DFT results

| Formula | Symmetry | Method | Result |
|---|---|---|---|
| η-W₃Co₃N | - | DFT (r2SCAN) | tungsten 5d occupation number per atom 4.9; centre of gravity of the occupied W 5d states with respect to the Fermi energy -3.28 eV; cobalt 3d occupation number per atom 7.7; centre of gravity of the occupied Co 3d states with respect to the Fermi energy -2.87 eV; nitrogen 2p occupation number per atom 4.1; centre of gravity of the occupied N 2p states with respect to the Fermi energy -7.26 eV |
| La₄P₃Se | Cmmm | r2SCAN+rVV10 | lanthanum 5d occupation number per atom 1.9; lanthanum 4f occupation number per atom 0.2; centre of gravity of the occupied La 4f states with respect to the Fermi energy -2.21 eV; phosphorus 3p occupation number per atom 3.8; centre of gravity of the occupied P 3p states with respect to the Fermi energy -2.36 eV; selenium 4p occupation number per atom 4.5 |